DFT results

## Sc4AuCBi [Cmcm, #63]
r²SCAN results
states at the Fermi level per eV per atom of its element (Sc 3d): 0.64
states at the Fermi level per eV per atom of its element (Au 5d): 0.062
states at the Fermi level per eV per atom of its element (C 2p): 0.043
states at the Fermi level per eV per atom of its element (Bi 6s): 0.002
states at the Fermi level per eV per atom of its element (Bi 6p): 0.059

## SrMg2Ir4Si4 [I-42m, #121]
r²SCAN results
elastic constant (C11): 233 GPa
elastic constant (C12): 78.6 GPa
elastic constant (C13): 117 GPa
elastic constant (C33): 268 GPa
elastic constant (C44): 66.0 GPa
elastic constant (C66): 50.8 GPa

## non-crystalline Al21Ti10.7Hf5.2O63.2
r²SCAN+rVV10 results
remark: a learned potential made the glass
harmonic heat capacity (500 K): 0.710 J/(g K)
harmonic heat capacity (600 K): 0.743 J/(g K)

## ScMgRu [Cmcm, #63]
r²SCAN results
unscreened plasma energy of free electrons: 4.32 eV
least unscreened plasma energy over polarisations: 3.73 eV
lowest plasmon: 11.33 eV
sunlight absorbed by an opaque piece: 44 %
daylight through a 10 nm film: 26 %
width of hyperbolic range: 0.00 eV

## ordered In0.5Al0.5P0.75Sb0.25 [Cm, #8]
HSE06 results
calculated band gap: 1.05 eV

## La3GaO6 [Cmc21, #36], (110) facet, terminated by O over La, O and Ga, from the bulk band edges
r²SCAN results
surface ionization energy: 5.09 eV

## ZrCrB [P4/nmm]
r²SCAN results
mean Bader basin volume (Zr): 14.6 Å³
mean Bader basin volume (Cr): 10.5 Å³
mean Bader basin volume (B): 13.2 Å³

## Li3LaPo3 [R-3, #148]
r²SCAN+rVV10 results
volume: 31.4 Å³/atom

## Bi6SnSe10 [R-3m, #166]
r²SCAN+rVV10 results
distance to the next valence band: 0.07 eV

## ScNi9Ge2 [P4/mmm, #123]
r²SCAN results
remark: metallic, and in good metals electrons carry most of the heat
bulk over shear modulus: 2.30
longitudinal sound speed: 5.94 km/s
transverse sound speed: 3.12 km/s
mean sound speed: 3.49 km/s
Debye temperature: 460 K
minimum lattice thermal conductivity: 1.3 W/(m K)

## Ag<sub>2</sub>BaGeSe<sub>4</sub> [I222, no. 23], Ho atom occupying an Ag lattice site
r²SCAN+rVV10 with HSE06 band edges results
remark: further charges may be stable; 4f levels left out
transition level above valence band (+2/0): 0.41 eV
transition level below conduction band (+2/0): 0.51 eV

## Pt8Zn2Sb [C2/m], 121Sb Mössbauer spectrum
r²SCAN results
isomer shift against InSb (Sb): 1.48 mm/s
quadrupole coupling (Sb): 5.42 mm/s
field gradient Vzz (Sb): -12.4 ×10²¹ V/m²
field gradient's asymmetry (Sb): 0.41

## CaGeF6 [R-3, #148], hole-type charge carriers
r²SCAN with spin–orbit coupling results
remark: The holes are so heavy that they may hop rather than move in bands, which the calculation assumes
highest power factor over relaxation time (300 K): 6.0 ×10¹⁰ W/(m K² s)
highest power factor over relaxation time (600 K): 6.3 ×10¹⁰ W/(m K² s)
highest power factor over relaxation time (900 K): 5.7 ×10¹⁰ W/(m K² s)

## KMnTiS3 [P-1]
r²SCAN results
energy above hull: 56 meV/atom
cohesive energy: 4.36 eV/atom
density: 3.06 g/cm³

## La5Ge3P [P63/mcm, #193]
r²SCAN results
field gradient Vzz (Ge): 7.22 ×10²¹ V/m²
field gradient's asymmetry (Ge): 0.23
quadrupole coupling size (Ge): 34.2 MHz
highest NQR line (Ge): 5.68 MHz
field gradient Vzz (P): -0.90 ×10²¹ V/m²
field gradient's asymmetry (P): 0.00

## Lu2(SO4)3 [R-3c, #167]
r²SCAN results
volume: 16.4 Å³/atom